Calculated properties

When the 57Fe Mössbauer spectrum of marcasite-type FeSe2 (space group Pnnm) is calculated with r2SCAN, the iron isomer shift referenced to α-Fe foil is 0.38 mm/s, the QS(Fe) is -0.49 mm/s, the EFG Vzz (Fe) is -2.68 ×10²¹ V/m² and the ηQ(Fe) is 0.84.
When the 57Fe Mössbauer parameters of C₂₄H₁₆Br₄Cu₂FeN₈ (space group P1̄) is calculated with r2SCAN+rVV10, the iron isomer shift referenced to α-Fe foil is 0.28 mm/s, the QS(Fe) is 0.68 mm/s, the EFG Vzz (Fe) is 3.91 ×10²¹ V/m² and the ηQ(Fe) is 0.54.
When the 57Fe Mössbauer parameters of Ir₂RhFe₂Y₂B₄ (space group Fmmm) is calculated with r2SCAN, the iron isomer shift referenced to α-Fe foil is -0.15 mm/s, the QS(Fe) is -0.14 mm/s, the EFG Vzz (Fe) is -0.77 ×10²¹ V/m² and the ηQ(Fe) is 0.74.
We ran r2SCAN on the 57Fe Mössbauer parameters of ordered Hf₀.₅Zr₀.₅FeIrAl (space group P4̄m2) and found that its iron isomer shift referenced to α-Fe foil is 0.34 mm/s, its QS(Fe) is 0.04 mm/s, its EFG Vzz (Fe) is 0.23 ×10²¹ V/m² and its ηQ(Fe) is 0.98.
We ran r2SCAN+rVV10 on the 57Fe Mössbauer parameters of FeLiNaI₅ (space group C2/c) and found that its iron isomer shift referenced to α-Fe foil is 0.33 mm/s, its QS(Fe) is -0.08 mm/s, its EFG Vzz (Fe) is -0.51 ×10²¹ V/m², its ηQ(Fe) is 0.04 and its spin moment projected onto the Fe atomic sphere is 3.70 Bohr magnetons.